First-principles data

When LaPt2SrZn2 in P-3m1 is calculated with DFT (r2SCAN), the magnitude of e²qQ/h at the La site is 21.6 MHz, the highest pure quadrupole resonance frequency of lanthanum is 4.63 MHz, the Zn-site Vzz is 9.95 ×10²¹ V/m², the EFG asymmetry parameter η at the Zn site is 0.00, the magnitude of e²qQ/h at the Zn site is 29.3 MHz and the highest pure quadrupole resonance frequency of zinc is 8.80 MHz.

When Ca2PdPt2 in C2/c is calculated with DFT (r2SCAN), the magnitude of e²qQ/h at the Pd site is 109 MHz and the highest pure quadrupole resonance frequency of palladium is 31.9 MHz.

When As2NiY6 in P-62m is calculated with DFT (r2SCAN), the magnitude of e²qQ/h at the As site is 16.8 MHz and the highest pure quadrupole resonance frequency of arsenic is 8.40 MHz.

When Hf3N6Sc2Ta in C2/m is calculated with DFT (r2SCAN), the magnitude of e²qQ/h at the Ta site is 211 MHz and the highest pure quadrupole resonance frequency of tantalum is 44.2 MHz.

We ran r²SCAN+rVV10 on chalcopyrite lithium indium selenide in I-42d and found that its magnitude of e²qQ/h at the In site is 2.76 MHz, its highest pure quadrupole resonance frequency of indium is 0.460 MHz, its Se-site Vzz is -23.3 ×10²¹ V/m² and its EFG asymmetry parameter η at the Se site is 0.65.

We ran DFT (r2SCAN) on HfN3RbTi in Cmcm and found that its magnitude of e²qQ/h at the Hf site is 886 MHz, its highest pure quadrupole resonance frequency of hafnium is 189 MHz, its Ti-site Vzz is 0.32 ×10²¹ V/m², its EFG asymmetry parameter η at the Ti site is 0.80, its magnitude of e²qQ/h at the Ti site is 1.90 MHz and its highest pure quadrupole resonance frequency of titanium is 0.379 MHz.

We ran DFT (r2SCAN) on AlGeY2 in Amm2 and found that its magnitude of e²qQ/h at the Ge site is 15.5 MHz and its highest pure quadrupole resonance frequency of germanium is 2.58 MHz.

When GaNaNbO12P3 in R3c is calculated with DFT (r2SCAN), the magnitude of e²qQ/h at the Ga site is 0.783 MHz, the highest pure quadrupole resonance frequency of gallium is 0.391 MHz, the Nb-site Vzz is -0.34 ×10²¹ V/m², the EFG asymmetry parameter η at the Nb site is 0.00, the magnitude of e²qQ/h at the Nb site is 2.65 MHz and the highest pure quadrupole resonance frequency of niobium is 0.442 MHz.

When Au5In2Mg in I4/mmm is calculated with DFT (r2SCAN), the magnitude of e²qQ/h at the In site is 21.4 MHz and the highest pure quadrupole resonance frequency of indium is 3.57 MHz.

We ran r²SCAN+rVV10 on Br8H2PuRb in P-1 and found that its magnitude of e²qQ/h at the H site is 0.111 MHz and its highest pure quadrupole resonance frequency of hydrogen is 0.083 MHz.

We ran DFT (r2SCAN) on As4Ca2CuPd3 in P-4m2 and found that its magnitude of e²qQ/h at the Cu site is 1.68 MHz and its highest pure quadrupole resonance frequency of copper is 0.838 MHz.

We ran DFT (r2SCAN) on CoGaS7Tb3 in P63 and found that its magnitude of e²qQ/h at the Ga site is 1.31 MHz and its highest pure quadrupole resonance frequency of gallium is 0.660 MHz.

When potassium hypomanganate in I-42m is calculated with r²SCAN+U, the magnitude of e²qQ/h at the O site is 4.74 MHz and the highest pure quadrupole resonance frequency of oxygen is 1.40 MHz.

We ran DFT (r2SCAN) on F4O2Rb2Ru in C2/m and found that its magnitude of e²qQ/h at the Ru site is 149 MHz, its highest pure quadrupole resonance frequency of ruthenium is 44.8 MHz, its O-site Vzz is -8.07 ×10²¹ V/m², its EFG asymmetry parameter η at the O site is 0.02, its magnitude of e²qQ/h at the O site is 5.00 MHz and its highest pure quadrupole resonance frequency of oxygen is 1.50 MHz.

When TaVPdAu in P4mm is calculated with DFT (r2SCAN), the magnitude of e²qQ/h at the V site is 2.11 MHz, the highest pure quadrupole resonance frequency of vanadium is 0.452 MHz, the Pd-site Vzz is -7.43 ×10²¹ V/m², the EFG asymmetry parameter η at the Pd site is 0.05, the magnitude of e²qQ/h at the Pd site is 119 MHz and the highest pure quadrupole resonance frequency of palladium is 35.6 MHz.

When C12H20CoN6O8S2 in C2/m is calculated with r²SCAN+rVV10, the magnitude of e²qQ/h at the S site is 35.9 MHz and the highest pure quadrupole resonance frequency of sulfur is 18.0 MHz.